r²SCAN gives ScHfTi2N4 [P63/mmc] a fraction of incident solar radiation absorbed by a flat surface of 43 %, a −Re(ε)/Im(ε) at a wavelength of 633 nm of 0.95, a reflectance at 633 nm of 65 %, a difference in %R between polarizations (λ = 633 nm) of 16 points and a second-highest principal plasma energy divided by the highest of 0.85.

r²SCAN predicts that cubic Laves phase CaPt2 has a fraction of incident solar radiation absorbed by a flat surface of 37 %, a −Re(ε)/Im(ε) at a wavelength of 633 nm of 0.39, a reflectance at 633 nm of 59 % and a light transmittance τv of a layer of thickness 10 nm under daylight illumination of 28 %.

r2SCAN+rVV10 predicts that Lu6SbTe5 [P-3m1] has a fraction of incident solar radiation absorbed by a flat surface of 47 %, a −Re(ε)/Im(ε) at a wavelength of 633 nm of 0.06, a reflectance at 633 nm of 33 %, a light transmittance τv of a layer of thickness 10 nm under daylight illumination of 60 %, a difference in %R between polarizations (λ = 633 nm) of 1 points and a second-highest principal plasma energy divided by the highest of 1.

r²SCAN predicts that MgAg6Sn [Fm-3m] has a fraction of incident solar radiation absorbed by a flat surface of 16 %, a −Re(ε)/Im(ε) at a wavelength of 633 nm of 2.45, a reflectance at 633 nm of 85 %, a light transmittance τv of a layer of thickness 10 nm under daylight illumination of 35 %, a difference in %R between polarizations (λ = 633 nm) of 0 points and a second-highest principal plasma energy divided by the highest of 1.

r2SCAN+rVV10 predicts that ScZnGa [P63mc] has a fraction of incident solar radiation absorbed by a flat surface of 45 %, a −Re(ε)/Im(ε) at a wavelength of 1550 nm of 0.00, a reflectance at 1550 nm of 55 % and a difference in %R between polarizations (λ = 1550 nm) of 1 points.

GGA-PBEsol gives PdTe5 [P4/mmm] (wavelength: 532, thickness: 10) a fraction of incident solar radiation absorbed by a flat surface of 14 %, a T_vis (10 nm film) of 29 % and a hyperbolic bandwidth of 0.00 eV.

r²SCAN gives SrAl4 [I4/mmm] a fraction of incident solar radiation absorbed by a flat surface of 40 %, a −Re(ε)/Im(ε) at a wavelength of 532 nm of 0.00, a reflectance at 532 nm of 60 %, a light transmittance τv of a layer of thickness 10 nm under daylight illumination of 13 % and a difference in %R between polarizations (λ = 532 nm) of 0 points.

r²SCAN predicts that Li6NiZn2Si3 [Imm2] has a fraction of incident solar radiation absorbed by a flat surface of 48 %, a −Re(ε)/Im(ε) at a wavelength of 555 nm of 0.00, a reflectance at 555 nm of 45 %, a light transmittance τv of a layer of thickness 10 nm under daylight illumination of 28 %, a difference in %R between polarizations (λ = 555 nm) of 7 points and a second-highest principal plasma energy divided by the highest of 0.99.

r²SCAN predicts that Mg2IrSn2 [I41/amd] has a fraction of incident solar radiation absorbed by a flat surface of 48 %, a −Re(ε)/Im(ε) at a wavelength of 633 nm of 0.00, a reflectance at 633 nm of 42 %, a light transmittance τv of a layer of thickness 10 nm under daylight illumination of 29 %, a difference in %R between polarizations (λ = 633 nm) of 0 points and a second-highest principal plasma energy divided by the highest of 1.

r²SCAN predicts that YThSbTe [R3m] has a fraction of incident solar radiation absorbed by a flat surface of 53 %, a −Re(ε)/Im(ε) at a wavelength of 800 nm of 0.47, a reflectance at 800 nm of 43 % and a light transmittance τv of a layer of thickness 10 nm under daylight illumination of 60 %.

r²SCAN gives SrAu5 [P6/mmm] a fraction of incident solar radiation absorbed by a flat surface of 33 %, a −Re(ε)/Im(ε) at a wavelength of 633 nm of 0.29, a reflectance at 633 nm of 62 %, a light transmittance τv of a layer of thickness 10 nm under daylight illumination of 41 %, a difference in %R between polarizations (λ = 633 nm) of 43 points and a second-highest principal plasma energy divided by the highest of 0.64.

r²SCAN gives Mg3In [P63/mmc] a fraction of incident solar radiation absorbed by a flat surface of 16 %, a −Re(ε)/Im(ε) at a wavelength of 300 nm of 4.48, a reflectance at 300 nm of 87 % and a light transmittance τv of a layer of thickness 10 nm under daylight illumination of 15 %.

r²SCAN gives RaAu2 [P6/mmm] a fraction of incident solar radiation absorbed by a flat surface of 53 %, a −Re(ε)/Im(ε) at a wavelength of 633 nm of 0.00, a reflectance at 633 nm of 45 % and a light transmittance τv of a layer of thickness 10 nm under daylight illumination of 36 %.

r²SCAN predicts that SrPtSn [Pnma] has a fraction of incident solar radiation absorbed by a flat surface of 45 %, a −Re(ε)/Im(ε) at a wavelength of 633 nm of 0.26, a reflectance at 633 nm of 51 %, a light transmittance τv of a layer of thickness 10 nm under daylight illumination of 42 %, a difference in %R between polarizations (λ = 633 nm) of 14 points and an average interband ε2 from 800 to 2500 nm of 34.6.

r²SCAN gives SrPd5 [P6/mmm] a fraction of incident solar radiation absorbed by a flat surface of 35 %, a −Re(ε)/Im(ε) at a wavelength of 633 nm of 0.50, a reflectance at 633 nm of 62 %, a light transmittance τv of a layer of thickness 10 nm under daylight illumination of 27 %, a difference in %R between polarizations (λ = 633 nm) of 7 points and a second-highest principal plasma energy divided by the highest of 0.80.

r²SCAN predicts that Sc2PtAu [P4/mmm] has a fraction of incident solar radiation absorbed by a flat surface of 37 %, a −Re(ε)/Im(ε) at a wavelength of 633 nm of 0.95, a reflectance at 633 nm of 59 %, a light transmittance τv of a layer of thickness 10 nm under daylight illumination of 61 %, a difference in %R between polarizations (λ = 633 nm) of 2 points and a second-highest principal plasma energy divided by the highest of 1.

r²SCAN gives PdTl2 [I4/mcm] a fraction of incident solar radiation absorbed by a flat surface of 29 %, a −Re(ε)/Im(ε) at a wavelength of 633 nm of 1.04, a reflectance at 633 nm of 74 % and a light transmittance τv of a layer of thickness 10 nm under daylight illumination of 28 %.

r²SCAN gives L12 Pd3Sn a fraction of incident solar radiation absorbed by a flat surface of 34 %, a −Re(ε)/Im(ε) at a wavelength of 633 nm of 0.37, a reflectance at 633 nm of 70 % and a light transmittance τv of a layer of thickness 10 nm under daylight illumination of 16 %.

r²SCAN predicts that Mg2ZnGa2 [I4/mmm] has a fraction of incident solar radiation absorbed by a flat surface of 13 %, a −Re(ε)/Im(ε) at a wavelength of 250 nm of 4.76, a reflectance at 250 nm of 87 %, a light transmittance τv of a layer of thickness 10 nm under daylight illumination of 11 % and a difference in %R between polarizations (λ = 250 nm) of 0 points.

r2SCAN+rVV10 predicts that Na5Sb4 [I4/mmm] has a fraction of incident solar radiation absorbed by a flat surface of 26 %, a −Re(ε)/Im(ε) at a wavelength of 555 nm of 5.01, a reflectance at 555 nm of 70 % and a difference in %R between polarizations (λ = 555 nm) of 76 points.

r²SCAN gives SrNiIn2 [Cmcm] a fraction of incident solar radiation absorbed by a flat surface of 42 %, a −Re(ε)/Im(ε) at a wavelength of 633 nm of 0.03, a reflectance at 633 nm of 47 %, a light transmittance τv of a layer of thickness 10 nm under daylight illumination of 31 %, a difference in %R between polarizations (λ = 633 nm) of 18 points and a second-highest principal plasma energy divided by the highest of 0.83.

GGA-PBEsol gives SrAs [P-6m2] (wavelength: 633, thickness: 10) a fraction of incident solar radiation absorbed by a flat surface of 62 %, a light transmittance τv of a layer of thickness 10 nm under daylight illumination of 48 %, a hyperbolic bandwidth of 0.51 eV and a difference in %R between polarizations (λ = 633 nm) of 48 points.

r²SCAN predicts that Sr3Ni6Zn2Ge [P-3m1] has a fraction of incident solar radiation absorbed by a flat surface of 43 %, a −Re(ε)/Im(ε) at a wavelength of 633 nm of 0.12, a reflectance at 633 nm of 48 %, a light transmittance τv of a layer of thickness 10 nm under daylight illumination of 34 %, a difference in %R between polarizations (λ = 633 nm) of 16 points and an average interband ε2 from 800 to 2500 nm of 15.8.

r²SCAN predicts that ScMg3Pt4 [Im-3m] has a fraction of incident solar radiation absorbed by a flat surface of 25 %, a −Re(ε)/Im(ε) at a wavelength of 633 nm of 1.42, a reflectance at 633 nm of 77 %, a light transmittance τv of a layer of thickness 10 nm under daylight illumination of 36 %, a difference in %R between polarizations (λ = 633 nm) of 0 points and a second-highest principal plasma energy divided by the highest of 1.

r2SCAN+rVV10 predicts that Li5Cu2Ge2 [P-3m1] has a fraction of incident solar radiation absorbed by a flat surface of 43 %, a −Re(ε)/Im(ε) at a wavelength of 633 nm of 0.45 and a reflectance at 633 nm of 62 %.

r²SCAN predicts that MgPdAl [Pnma] has a fraction of incident solar radiation absorbed by a flat surface of 27 %, a −Re(ε)/Im(ε) at a wavelength of 300 nm of 0.57, a reflectance at 300 nm of 54 % and a light transmittance τv of a layer of thickness 10 nm under daylight illumination of 32 %.

r²SCAN gives NbNiP [Pnma] a fraction of incident solar radiation absorbed by a flat surface of 46 %, a −Re(ε)/Im(ε) at a wavelength of 633 nm of 0.00, a reflectance at 633 nm of 50 %, a light transmittance τv of a layer of thickness 10 nm under daylight illumination of 23 %, a difference in %R between polarizations (λ = 633 nm) of 5 points and an average interband ε2 from 800 to 2500 nm of 40.9.

r²SCAN predicts that hexagonal Laves phase Mg2Ir3Si has a fraction of incident solar radiation absorbed by a flat surface of 38 %, a −Re(ε)/Im(ε) at a wavelength of 633 nm of 0.31, a reflectance at 633 nm of 59 %, a light transmittance τv of a layer of thickness 10 nm under daylight illumination of 26 %, a difference in %R between polarizations (λ = 633 nm) of 17 points and a second-highest principal plasma energy divided by the highest of 0.68.

r2SCAN+rVV10 gives Ba2Sb [I4/mmm] a fraction of incident solar radiation absorbed by a flat surface of 68 %, a −Re(ε)/Im(ε) at a wavelength of 633 nm of 0.00, a reflectance at 633 nm of 33 %, a light transmittance τv of a layer of thickness 10 nm under daylight illumination of 40 %, a difference in %R between polarizations (λ = 633 nm) of 7 points and a second-highest principal plasma energy divided by the highest of 1.

r2SCAN+rVV10 predicts that trigonal IrTe2 has a fraction of incident solar radiation absorbed by a flat surface of 46 %, a second-highest principal plasma energy divided by the highest of 1 and a mean absorption cross section per unit volume of a small sphere in water at wavelengths from 400 to 700 nm of 14.2 μm² per μm³.

r²SCAN gives BaSn4 [P6/mmm] a fraction of incident solar radiation absorbed by a flat surface of 30 %, a −Re(ε)/Im(ε) at a wavelength of 532 nm of 0.60, a reflectance at 532 nm of 69 %, a light transmittance τv of a layer of thickness 10 nm under daylight illumination of 21 %, a difference in %R between polarizations (λ = 532 nm) of 21 points and a second-highest principal plasma energy divided by the highest of 1.